Simulation summary

## Ba2Au4Ge3Bi [P-4m2]
r²SCAN results
Ba 5d contribution to N(EF) in states per eV per Ba atom: 0.42
Au 5d contribution to N(EF) in states per eV per Au atom: 0.14
Ge 4s contribution to N(EF) in states per eV per Ge atom: 0.061
Ge 4p contribution to N(EF) in states per eV per Ge atom: 0.64
Bi 6s contribution to N(EF) in states per eV per Bi atom: 0.055
Bi 6p contribution to N(EF) in states per eV per Bi atom: 0.48

## W2MoTe4Se2 [P3m1]
r2SCAN+rVV10 results
effective mass of electrons in the (001) plane: 0.45 m₀

## CaAgIn5 [P4/mmm]
r²SCAN results
modulus of rigidity: 15.9 GPa
modulus of elasticity: 43.1 GPa
Poisson's ratio (μ): 0.35
mass density: 6.84 g/cm³
B: 48.3 GPa
Ranganathan–Ostoja-Starzewski anisotropy index: 0.43

## Bi2CoGaO6 [Cm]
HSE results
magnitude of the largest Co magnetic moment within atomic spheres: 2.83 μ_B
magnitude of the largest O magnetic moment within atomic spheres: 0.38 μ_B

## BiOs2O6 [C2/c]
r²SCAN results
Fermi-level density of states g(EF) in the presence of SOC: 0.43 per eV per atom

## ZrOsGe [P-62m]
r²SCAN results
ρλ along the worst axis: 35.6 ×10⁻¹⁶ Ω m²

## ZnInCd3 [Cm], on the lattice of ZnInGa3
HSE results
wavenumber of the lowest-lying optical phonon at the Brillouin zone centre (negative if imaginary): 43.32 1/cm

## P6222 NbGe2(0001) on R-3m B(10-11)
r2SCAN+rVV10 results
shortest interatomic distance across the interface: 2.04 Å

## wadeite (K2ZrSi3O9), point defect Al_{Si}
r2SCAN with HSE06 band edges results
remark: further charges may be stable
(0/-1) acceptor level above the valence band: 1.89 eV
(0/-1) acceptor level below the conduction band: 4.79 eV

## KTl2CrCl6 [P2_1/c]
r2SCAN+U+rVV10 results
convex hull distance ΔE_hull: 23 meV atom⁻¹
mass density: 4.32 g/cm³
energy of formation including the spin-orbit interaction: -1.455 eV per atom

## PrSb5O12 [R-3m]
r²SCAN results
remark: 4f levels left out
convex hull distance ΔE_hull: 0.0 meV atom⁻¹
mass density: 6.20 g/cm³
energy of formation including the spin-orbit interaction: -1.847 eV per atom

## tetragonal SrHfO3 [I4/mcm], point defect V_{Sr}
r2SCAN with HSE06 band edges results
remark: The perfect crystal gains by a distortion that a defect or a carrier set off in another calculation, so it is probably unstable at 0 K, and these numbers are for the undistorted form
zero-phonon line (ZPL) for electron capture at q = -1: 4.68 eV
Franck–Condon relaxation energy on electron trapping by the -1 charge state: 1.26 eV
avg. phonon energy (e⁻ capture at q = -1): 49 meV
lower limit of the Huang-Rhys parameter for electron capture at q = -1: 25.7
classical electron capture barrier ΔEb (initial charge -1): 2.31 eV
luminescence band maximum for radiative capture of an electron by the defect with charge -1: 3.42 eV